DFT results

r2SCAN, from the Fermi surface run on AlGaRu in #107 finished: average plasma frequency ωp = 0.81 eV
r2SCAN, from the Fermi surface run on Chevrel phase InMo6Se8 in R-3 finished: average plasma frequency ωp = 1.40 eV
r2SCAN, from the Fermi surface run on PdSbZr in #62 finished: average plasma frequency ωp = 2.49 eV
r2SCAN, from the Fermi surface run on CGaLu in #63 finished: average plasma frequency ωp = 2.84 eV